DFT results

With HSE06+D3(BJ), we obtain for ordered WS$_{1.25}$Se$_{0.75}$ (P3m1, no. 156) a conventional cell volume of 210.5 Å³ and a number of atoms in the cell of 12.

With DFT (PBE), we obtain for Ta4NbTiC4 (C2/m) a volume of the conventional unit cell (Z = 2) of 254.1 Å³.

Calculations on CuAl$_{3}$P$_{2}$Se$_{2}$ (P$\bar{4}$m2, no. 115) with DFT (PBEsol) yield a unit cell volume of 166.9 Å³, a number of atoms in the cell of 8 and a volume per atom of 20.86 Å³.

Calculations on MgBe2TeO6 (R-3) with DFT (r2SCAN) yield a unit cell volume (hexagonal axes, 30 atoms) of 285.9 Å³.

With DFT (r2SCAN), we obtain for ordered Mg$_{0.5}$Hg$_{0.5}$Se (Pna2$_{1}$, no. 33) a cell volume V (16 atoms) of 445.7 Å³.

Calculations on Al$_{5}$AsP$_{4}$ (Cmc2$_{1}$, no. 36) with r2SCAN+rVV10 yield a cell volume V of 835.6 Å³, a number of formula units Z of 4 and a volume per atom of 20.89 Å³.

With DFT (r2SCAN), we obtain for Ni$_{2}$V$_{2}$Si$_{3}$Ge (P4mm, no. 99) a unit cell volume of 97.28 Å³ and a number of atoms in the cell of 8.

Calculations on SnPtSSe$_{3}$ (P3m1, no. 156) with HSE06+D3(BJ) yield a volume of the unit cell (6 atoms) of 128.9 Å³.

With PET-OMat-S (machine-learned potential), we obtain for Ti$_{2}$InGe (P4/mmm, no. 123) a cell volume V of 70.38 Å³, a number of formula units Z of 1 and a volume per atom of 17.59 Å³.

Calculations on potassium metavanadate (Pbcm, no. 57) with hybrid DFT (HSE06) yield a unit cell volume (20 atoms) of 325.8 Å³.

With GFN1-xTB (tight binding), we obtain for Al$_{4}$NP$_{3}$ (Amm2, no. 38) a volume of the conventional unit cell of 309.8 Å³, a number of atoms in the cell of 16 and a volume per atom of 19.36 Å³.

Calculations on lutetium oxyfluoride (R$\bar{3}$m, no. 166) with PBEsol+D3(BJ) yield a unit cell volume (hexagonal axes, Z = 6) of 218.7 Å³ and a volume per atom of 12.15 Å³.

With hybrid DFT (HSE06), we obtain for Fe$_{8}$Co$_{4}$GaGe$_{3}$ (P$\bar{4}$3m, no. 215) a volume of the unit cell (16 atoms) of 195.7 Å³.

With DFT (r2SCAN), we obtain for CSi$_{4}$ (Imm2, no. 44) a cell volume (20 atoms) of 311.6 Å³.

With r2SCAN+rVV10, we obtain for TiSnO$_{4}$ (P$\bar{4}$2$_{1}$m, no. 113) a unit cell volume of 134.3 Å³ and a number of atoms in the cell of 12.

Calculations on potassium hydrogen difluoride (R$\bar{3}$m, no. 166) with DFT-LDA yield a unit cell volume (hexagonal axes) of 185.9 Å³, a number of formula units Z of 3 and a volume per atom of 15.49 Å³.

Calculations on thorium digermanide (Cmcm, no. 63) with DFT (PBEsol) yield a unit cell volume of 273.8 Å³, a number of atoms in the cell of 12 and a volume per atom of 22.82 Å³.

With DFT (PBEsol), we obtain for In$_{4}$Te (P$\bar{4}$2$_{1}$c, no. 114) a conventional cell volume (10 atoms) of 273.0 Å³.

With r2SCAN+rVV10, we obtain for HgTl$_{6}$ (R$\bar{3}$, no. 148) a unit cell volume (hexagonal axes) of 591.4 Å³, a number of formula units Z of 3 and a volume per atom of 28.16 Å³.

With hybrid DFT (HSE06), we obtain for NaBeP (P6$_{3}$/mmc, no. 194) a unit-cell volume of 102.4 Å³ and a number of formula units Z of 2.

Calculations on In2Ga3Al2Sb7 (R3m) with PET-MAD-S 1.6 (machine-learned potential) yield a volume of the unit cell (hexagonal axes, 42 atoms) of 1293 Å³ and a volume per atom of 30.79 Å³.

Calculations on lithium metal (Im$\bar{3}$m, no. 229) with DFT (PBEsol) yield a unit cell volume (2 atoms) of 40.85 Å³.

With PET-MAD-S 1.6 (machine-learned potential), we obtain for InGaP$_{2}$ (P4/mmm, no. 123) a volume of the conventional unit cell of 75.54 Å³ and a number of formula units Z of 1.

With DFT (r2SCAN), we obtain for Sc3Zr4Ir4Cu3Sn3Sb4 (C2) a unit cell volume of 869.0 Å³, a number of formula units Z of 2 and a volume per atom of 20.69 Å³.